{"formula": "Zr2Rh4Zn3", "sg": "No. 12", "xc": "r2SCAN meta-GGA", "⟨V_Bader⟩(Zr) [Å³]": 12.5, "⟨V_Bader⟩(Rh) [Å³]": 18.5, "⟨V_Bader⟩(Zn) [Å³]": 13.0}
{"formula": "V2O3(OH)2", "sg": "No. 12", "xc": "r2SCAN+U+rVV10", "average spin moment per V atom including induced moments [Bohr magnetons]": 1}